| compound | space group | method | result |
|---|---|---|---|
| Tl2LiAlH6 | Fm-3m | DFT (LDA) | unit cell volume 451.1 Å³; number of atoms in the cell 40; volume per atom 11.28 Å³ |
| Ba3Mg2O12SrTe2 | R3m | DFT-HSE06 | unit cell volume (hexagonal axes) 789.0 Å³; number of formula units Z 3 |
| alpha-Co2Si | - | LAK | unit cell volume 132.8 Å³; number of formula units Z 4 |
| N4SnTiV | Cmc21 | HISS | unit cell volume 277.9 Å³; number of formula units Z 4; volume per atom 9.924 Å³ |
| BaNaNbO6Ti | F-43m | DFT-r2SCAN | unit cell volume 500.8 Å³; number of atoms in the cell 40 |
| Ce3N6Ta2 | I4/mmm | DFT-r2SCAN | unit cell volume 319.9 Å³; number of atoms in the cell 22 |
| CaInLiY | F-43m | BEEF-vdW | unit cell volume 438.6 Å³; number of formula units Z 4; volume per atom 27.41 Å³ |
| Al3GaSc4 | Cm | PET-OMat-S (machine-learned potential) | unit cell volume 320.8 Å³; number of formula units Z 2 |
| Ag4SeTe | P21 | DFT-r2SCAN | unit cell volume 278.4 Å³; number of formula units Z 2 |
| S4SiZr | R-3m | DFT-PBEsol | unit cell volume (hexagonal axes, 18 atoms) 309.5 Å³ |
| Hf4N8Nb2TaV | Fmm2 | DFT-r2SCAN | unit cell volume 697.9 Å³; number of atoms in the cell 64 |
| ScPt2Pb | Fm-3m | r2SCAN+rVV10 | unit cell volume (Z = 4) 297.0 Å³ |